Computed values

Q: What does r²SCAN give for O24Sb3Sc11 (P1, triclinic)?
A: The single-crystal elastic constant C44 is 66.2 GPa, the single-crystal elastic constant C55 is 83.1 GPa, the single-crystal elastic constant C66 is 80.2 GPa, the single-crystal elastic constant C14 is 1.3 GPa, the single-crystal elastic constant C15 is -13.7 GPa and the single-crystal elastic constant C16 is 3.3 GPa.

Task: estimate the r2SCAN+U result for silver copper nickel fluoride (Ag2CuNiF6) (P21/c, monoclinic).
Answer: single-crystal elastic constant C44 24.3 GPa, single-crystal elastic constant C55 23.9 GPa, single-crystal elastic constant C66 39.0 GPa, single-crystal elastic constant C15 6.1 GPa, single-crystal elastic constant C25 0.4 GPa and single-crystal elastic constant C35 -1.5 GPa

Q: What does r2SCAN+U+rVV10 give for CdCl2-type Cl2Co?
A: The single-crystal elastic constant C11 is 84.7 GPa, the single-crystal elastic constant C12 is 28.1 GPa, the single-crystal elastic constant C13 is 10.1 GPa, the single-crystal elastic constant C33 is 28.9 GPa, the single-crystal elastic constant C44 is 6.7 GPa and the single-crystal elastic constant C14 is -1.9 GPa.

Task: estimate the r²SCAN result for strontium calcium tungsten nitride (Sr2CaWN4) (Pmn21, orthorhombic) (remark: elastically unstable).
Answer: single-crystal elastic constant C44 43.8 GPa, single-crystal elastic constant C55 41.4 GPa and single-crystal elastic constant C66 -4.4 GPa

Task: estimate the r2SCAN+rVV10 result for sodium tin selenide (Na2SnSe3) (P21/c, monoclinic).
Answer: single-crystal elastic constant C11 27.6 GPa, single-crystal elastic constant C12 9.2 GPa, single-crystal elastic constant C13 11.5 GPa, single-crystal elastic constant C22 36.2 GPa, single-crystal elastic constant C23 12.5 GPa and single-crystal elastic constant C33 33.8 GPa

Task: estimate the r2SCAN+rVV10 result for CaIn2As2 (R-3m).
Answer: single-crystal elastic constant C11 109 GPa, single-crystal elastic constant C12 26.9 GPa, single-crystal elastic constant C13 31.2 GPa, single-crystal elastic constant C33 100 GPa, single-crystal elastic constant C44 30.8 GPa and single-crystal elastic constant C14 11.0 GPa

Task: estimate the r²SCAN result for silver vanadium sulfide (Ag3VS4) (Pmn21, orthorhombic).
Answer: single-crystal elastic constant C44 10.6 GPa, single-crystal elastic constant C55 10.6 GPa and single-crystal elastic constant C66 8.8 GPa

Task: estimate the r²SCAN result for intermetallic Ta2NiRh (P4mm, tetragonal).
Answer: single-crystal elastic constant C11 299 GPa, single-crystal elastic constant C12 218 GPa, single-crystal elastic constant C13 184 GPa, single-crystal elastic constant C33 331 GPa, single-crystal elastic constant C44 111 GPa and single-crystal elastic constant C66 128 GPa

Task: estimate the r²SCAN result for ScGe (Cmcm).
Answer: single-crystal elastic constant C44 36.7 GPa, single-crystal elastic constant C55 105 GPa and single-crystal elastic constant C66 58.3 GPa

Q: What does r²SCAN give for intermetallic ZrPdZn4 (P6/mmm, hexagonal)?
A: The single-crystal elastic constant C11 is 225 GPa, the single-crystal elastic constant C12 is 81.2 GPa, the single-crystal elastic constant C13 is 82.7 GPa, the single-crystal elastic constant C33 is 190 GPa and the single-crystal elastic constant C44 is 42.0 GPa.

Q: What does r²SCAN give for calcium aluminum nitride (Ca3AlN) (Pm-3m, cubic)?
A: The single-crystal elastic constant C11 is 98.0 GPa, the single-crystal elastic constant C12 is 31.8 GPa and the single-crystal elastic constant C44 is 44.3 GPa.

Task: estimate the r²SCAN result for manganese zirconium sulfide (Mn2Zr3S8) (C2/m, monoclinic).
Answer: single-crystal elastic constant C44 33.7 GPa, single-crystal elastic constant C55 27.5 GPa, single-crystal elastic constant C66 15.9 GPa, single-crystal elastic constant C15 18.4 GPa, single-crystal elastic constant C25 1.8 GPa and single-crystal elastic constant C35 11.6 GPa

Q: What does r²SCAN give for SSc4Se2 (Cmmm, orthorhombic)?
A: The single-crystal elastic constant C44 is 31.3 GPa, the single-crystal elastic constant C55 is 73.4 GPa and the single-crystal elastic constant C66 is 31.0 GPa.

Task: estimate the r²SCAN result for Y2Ir (Pnma).
Answer: single-crystal elastic constant C11 106 GPa, single-crystal elastic constant C12 72.6 GPa, single-crystal elastic constant C13 42.7 GPa, single-crystal elastic constant C22 98.8 GPa, single-crystal elastic constant C23 72.7 GPa and single-crystal elastic constant C33 106 GPa

Q: What does r2SCAN+rVV10 give for C5H12CuIN2S (P-1, triclinic)?
A: The single-crystal elastic constant C44 is 8.5 GPa, the single-crystal elastic constant C55 is 8.3 GPa, the single-crystal elastic constant C66 is 8.5 GPa, the single-crystal elastic constant C14 is -2.7 GPa, the single-crystal elastic constant C15 is 5.0 GPa and the single-crystal elastic constant C16 is -0.4 GPa.

Task: estimate the r2SCAN+rVV10 result for C6H6CdN4O4 (P-1).
Answer: single-crystal elastic constant C11 24.0 GPa, single-crystal elastic constant C12 6.7 GPa, single-crystal elastic constant C13 14.4 GPa, single-crystal elastic constant C22 34.7 GPa, single-crystal elastic constant C23 16.8 GPa and single-crystal elastic constant C33 68.5 GPa

Task: estimate the r²SCAN result for cobalt aluminum silicide (Co3Al3Si) (R-3m, rhombohedral).
Answer: single-crystal elastic constant C11 333 GPa, single-crystal elastic constant C12 113 GPa, single-crystal elastic constant C13 83.8 GPa, single-crystal elastic constant C33 328 GPa, single-crystal elastic constant C44 92.0 GPa and single-crystal elastic constant C14 24.6 GPa

Task: estimate the r2SCAN+rVV10 and r2SCAN result for MoS6Se2W3 (P3m1, trigonal).
Answer: single-crystal elastic constant C11 238 GPa, single-crystal elastic constant C12 54.9 GPa, single-crystal elastic constant C13 10.6 GPa, single-crystal elastic constant C33 48.7 GPa, single-crystal elastic constant C44 15.8 GPa and single-crystal elastic constant C14 0.0 GPa

Q: What does r²SCAN give for GeRh2Sb (Pmc21, orthorhombic)?
A: The single-crystal elastic constant C11 is 236 GPa, the single-crystal elastic constant C12 is 112 GPa, the single-crystal elastic constant C13 is 118 GPa, the single-crystal elastic constant C22 is 209 GPa, the single-crystal elastic constant C23 is 107 GPa and the single-crystal elastic constant C33 is 275 GPa.

Q: What does r²SCAN give for davidlloydite (Zn3(AsO4)2·4H2O)?
A: The single-crystal elastic constant C24 is -6.0 GPa, the single-crystal elastic constant C25 is 10.1 GPa, the single-crystal elastic constant C26 is -4.3 GPa, the single-crystal elastic constant C34 is -7.0 GPa, the single-crystal elastic constant C35 is 7.8 GPa and the single-crystal elastic constant C36 is -4.9 GPa.

Task: estimate the r²SCAN result for intermetallic Y2Pd2Zn3 (C2/m, monoclinic).
Answer: single-crystal elastic constant C46 0.5 GPa

Q: What does r²SCAN give for α′-Ga2S3 (Cc, monoclinic)?
A: The single-crystal elastic constant C11 is 59.8 GPa, the single-crystal elastic constant C12 is 19.3 GPa, the single-crystal elastic constant C13 is 16.9 GPa, the single-crystal elastic constant C22 is 64.7 GPa, the single-crystal elastic constant C23 is 21.8 GPa and the single-crystal elastic constant C33 is 113 GPa.

Task: estimate the r²SCAN result for lanthanum silver sulfide (LaAg3S3) (R-3, rhombohedral).
Answer: single-crystal elastic constant C15 -4.1 GPa

Q: What does r²SCAN give for TaCoB3 (Cmcm)?
A: The single-crystal elastic constant C44 is 194 GPa, the single-crystal elastic constant C55 is 224 GPa and the single-crystal elastic constant C66 is 211 GPa.

Task: estimate the r²SCAN result for intermetallic IrCu4Zn (Cmmm, orthorhombic).
Answer: single-crystal elastic constant C44 87.7 GPa, single-crystal elastic constant C55 97.5 GPa and single-crystal elastic constant C66 102 GPa

Q: What does r2SCAN+rVV10 give for AgGaTeSe (Cc)?
A: The single-crystal elastic constant C44 is 23.4 GPa, the single-crystal elastic constant C55 is 22.2 GPa, the single-crystal elastic constant C66 is 12.5 GPa, the single-crystal elastic constant C15 is -2.3 GPa, the single-crystal elastic constant C25 is 2.9 GPa and the single-crystal elastic constant C35 is -0.1 GPa.

Task: estimate the r²SCAN result for intermetallic MgGa6Sn (P4/mmm, tetragonal) (remark: elastically unstable).
Answer: single-crystal elastic constant C11 76.8 GPa, single-crystal elastic constant C12 46.4 GPa, single-crystal elastic constant C13 47.0 GPa, single-crystal elastic constant C33 68.0 GPa, single-crystal elastic constant C44 -3.3 GPa and single-crystal elastic constant C66 20.7 GPa

Task: estimate the r²SCAN result for intermetallic Y2NiCu (Amm2, orthorhombic).
Answer: single-crystal elastic constant C11 109 GPa, single-crystal elastic constant C12 63.9 GPa, single-crystal elastic constant C13 68.8 GPa, single-crystal elastic constant C22 97.3 GPa, single-crystal elastic constant C23 59.0 GPa and single-crystal elastic constant C33 96.1 GPa

Q: What does r²SCAN give for lanthanum palladium indium germanide (La2Pd4InGe3) (P-4m2, tetragonal)?
A: The single-crystal elastic constant C11 is 159 GPa, the single-crystal elastic constant C12 is 66.7 GPa, the single-crystal elastic constant C13 is 102 GPa, the single-crystal elastic constant C33 is 141 GPa, the single-crystal elastic constant C44 is 43.6 GPa and the single-crystal elastic constant C66 is 27.1 GPa.

Task: estimate the r²SCAN result for intermetallic TaZnAl2 (I4/mmm, tetragonal).
Answer: single-crystal elastic constant C11 221 GPa, single-crystal elastic constant C12 144 GPa, single-crystal elastic constant C13 64.8 GPa, single-crystal elastic constant C33 293 GPa, single-crystal elastic constant C44 108 GPa and single-crystal elastic constant C66 166 GPa

Q: What does r2SCAN+rVV10 give for C15H15Hf (P63/m, hexagonal)?
A: The single-crystal elastic constant C11 is 33.5 GPa, the single-crystal elastic constant C12 is 8.6 GPa, the single-crystal elastic constant C13 is 7.6 GPa, the single-crystal elastic constant C33 is 24.2 GPa and the single-crystal elastic constant C44 is 6.9 GPa.

Q: What does r²SCAN give for intermetallic BaAuAl3 (Cmcm, orthorhombic)?
A: The single-crystal elastic constant C11 is 96.3 GPa, the single-crystal elastic constant C12 is 57.4 GPa, the single-crystal elastic constant C13 is 53.1 GPa, the single-crystal elastic constant C22 is 99.1 GPa, the single-crystal elastic constant C23 is 39.1 GPa and the single-crystal elastic constant C33 is 95.7 GPa.